Simulation summary

Formula, Symmetry, System, Functional, Remark, Result
Y4Ga2O9, P21/c, "interstitial H, in the growth that favours it most", r2SCAN with HSE06 band edges, -, formation energy (EF = Eg/2) 0.51 eV
Na2CaP2S6·8H2O, #15, -, HSE06, -, computed Eg (1L) 4.28 eV
CaGeN, #129, +1% uniaxial strain along [001], HISS, -, computed electronic band gap 0.0 eV
N3SiY4, #194, -, r2SCAN, -, ρλ product along the least favorable axis 150 ×10⁻¹⁶ Ω m²
GeNaSb, #186, -, PBEsol+D3(BJ), -, computed highest occupied to lowest unoccupied eigenvalue gap 0.000 eV
HfN2Zr3, #166, -, r2SCAN+rVV10, -, heat of formation -1.3 eV/atom
Bi2Se2Te, #166, (0001) face, r2SCAN+rVV10, -, γ_surf 0.2 J m⁻²
In substituting for Ge or Si at the Si0.75Ge0.25/Si(110) heterointerface, -, 1.19×10¹⁴ per cm², r2SCAN, the alloy is an ordered stand-in, "energy change on moving the impurity from the main interface site to a substitutional site in the silicon interior 0.11 eV; energy on the substitutional site in the fifth atomic layer of Si relative to the main interface site 0.11 eV; E(Si site, 3rd atomic layer of Si) − E(main interface site) 0.09 eV; energy difference ΔE for Si-site substitution in the first Si atomic layer, measured from the main interface site 0.03 eV; total energy with the impurity replacing Si in the first atomic layer of Si0.75Ge0.25 minus that with it at the main interface site 0.01 eV; ΔE (substituting for Ge in Si0.75Ge0.25 atomic layer 2, relative to the main interface site) 0.03 eV"
AsCaCo, #129, -, r2SCAN, -, formation energy relative to the convex hull 163 meV atom⁻¹; cohesive energy Ec 3.92 eV/atom; mass density 5.08 g cm⁻³
FeIn2Se3S, P63/mmc, -, r2SCAN+rVV10, -, volume 23 Å³/atom
VSbSe4, C2/m, -, r2SCAN+rVV10, -, V-site Vzz -7.16 ×10²¹ V/m²; η of the EFG at V 0.52; absolute value of the nuclear quadrupole coupling constant of vanadium 9.01 MHz; highest ν_NQR(V) 1.87 MHz; Sb-site Vzz 2.19 ×10²¹ V/m²; η of the EFG at Sb 0.96
Co6Ni2SiGe3, P3m1, -, PBEsol, -, heat of formation -0.3 eV/atom
"amorphous SiO2/largely crystalline HfO2 stack with an C–Sr oxide layer, 50% C and 50% Sr", -, -, r2SCAN, a learned potential made the glass, ΔVt -0.908 V; increase in stack thickness 3.032 Å; energy per cation relative to the crystalline oxide -0.780 eV
Al3Ba4Sn, #25, -, r2SCAN, -, Sn-site Vzz 6.26 ×10²¹ V/m²; η of the EFG at Sn 0.91
LiO8Ta3, #14, -, r2SCAN, -, elastic constant C44 75.7 GPa; elastic constant C55 59.2 GPa; elastic constant C66 87.1 GPa; elastic constant C15 -4.7 GPa; elastic constant C25 -8.9 GPa; elastic constant C35 -2.0 GPa
CoAu7, Fm-3m, -, PBEsol, not the ground state; doubtful, magnetic moment 0.2 μ_B/atom
RbNaAg4Au2S4, C2/m, -, r2SCAN, -, effective mass of electrons 0.36 mₑ
AsLaO6Ra2, #225, -, HSE06, -, computed minimum direct band gap 5.431 eV
CuRh2Sn4, #166, -, r2SCAN, -, L* (CIELAB colour) 78; CIELAB a* 3; CIELAB yellow-blue coordinate b* -2; metric chroma C*ab 3
MgBe2Se3, Cc, "neutral Se vacancy, site 4a at 0.35 0.4 0.1, Se-rich", r2SCAN, -, defect formation energy without geometry optimisation 5.01 eV; total moment difference (final − initial) 0.0 μB
Al3CoY10, #194, -, r2SCAN, -, log-log slope of magnetic moment versus volume 8.65; modulus of hydrostatic compression 50.0 GPa
Cd6S5Se, #157, -, r2SCAN, -, volume 26 Å³/atom
Na2HPO4·H2O, P-1, at 300 K, r2SCAN, -, κph 1.7 W/mK; κ_lat without phonon-isotope scattering 1.7 W/mK; phonon thermal conductivity for a grain size of 100 nm 1.6 W/mK; thermal diffusivity due to phonons 0.71 mm²/s; constant-volume volumetric heat capacity ρc_v 2.46 MJ/(m³ K)
PbTaS2, P63/mmc, -, r2SCAN, -, compression modulus 78 GPa
N3Sc2Zr, #164, "(10-10) face, 5.5 Å film", r2SCAN, -, DOS near EF (about ±0.2 eV) 0.252 states/eV per atom
CrIr3Mn3V, #187, +1% uniaxial strain along [11-20], HISS, "doubtful: the cells may differ in a second way, such as a distortion that only some of them made, so their differences needn't come from the stated change", DOS near EF (about ±0.2 eV) 0.383 states/eV per atom; strain-induced change in total energy -39.70 meV atom⁻¹; uniaxial stress σ (positive in tension) -6.042 GPa
KNa2O9P3, #2, "Mg substitutional on Na, site 2i at 0.23 0.93 0.83, in the growth that favours it most", r2SCAN with HSE06 band edges, further charges may be stable, ΔEf(q = +1) with the Fermi energy at the VBM -3.18 eV
CrB-type PtZr, -, "neutral Pt vacancy, Pt-rich", r2SCAN, -, defect formation energy 3.5 eV
Mg5Y, Cmmm, +3.6% shear strain between [001] and [100], LDA, -, minimum optical phonon frequency ω_min at the Γ point (imaginary modes negative) 144.4 1/cm
PdPt3S4, P42/m, -, r2SCAN, -, effective mass of electrons 0.71 mₑ
eitelite C2MgNa2O6, -, holes, r2SCAN + spin-orbit coupling, "The holes are so heavy that they may hop rather than move in bands, which the calculation assumes", maximum S²σ/τ at room temperature 5.1 ×10¹⁰ W/(m K² s); maximum S²σ/τ at 600 K 3.7 ×10¹⁰ W/(m K² s); maximum S²σ/τ at 900 K 2.9 ×10¹⁰ W/(m K² s)
P4PdSi4, #1, at 600 K, r2SCAN, -, ω at 50% κph accumulation 61 1/cm; ω at 90% κph accumulation 137 1/cm